Simulation summary

Calculations on HfNiSi [Pnma] with the RPA on the bulk modulus (on r2SCAN's orbitals) yield a RPA bulk modulus of 182 GPa.